InBP2 in P3m1 by PET-MAD-S 1.6 (machine-learned potential) → unit cell volume 72.55 Å³, number of formula units Z 1, volume per atom 18.14 Å³
Na2CuNbO4 in P-6m2 by PBEsol → unit cell volume (8 atoms) 106.0 Å³
Ga2AlSb3 in P3m1 by r2SCAN → unit cell volume 174.5 Å³, number of atoms in the cell 6, volume per atom 29.09 Å³
CaPtAl2 in Cmcm by r2SCAN → unit cell volume (16 atoms) 319.5 Å³